{"formula": "Ti5VS10", "sg": "P-1", "xc": "DFT (r2SCAN)", "24 component of the elastic stiffness tensor in Voigt notation [GPa]": 10.5, "25 component of the elastic stiffness tensor in Voigt notation [GPa]": -2.7, "26 component of the elastic stiffness tensor in Voigt notation [GPa]": -2.0, "34 component of the elastic stiffness tensor in Voigt notation [GPa]": 16.1, "35 component of the elastic stiffness tensor in Voigt notation [GPa]": 6.8, "36 component of the elastic stiffness tensor in Voigt notation [GPa]": -1.7}